LDA predicts that Hg(Cd) in triclinic Cu2CdGeSSe3 in P1 (1 in 5) (remark: doubtful: it includes the strain energy of another functional's geometry) has a substitution energy of 0.65 eV. optB88-vdW gives tungsten on the zirconium site (8-fold site) in zirconium manganese antimonide (Zr$_{5}$MnSb$_{3}$) in P6$_{3}$/mcm (on 1 of 20 sublattice sites) (remark: doubtful: it includes the strain energy of another functional's geometry) a substitution energy of 2.46 eV.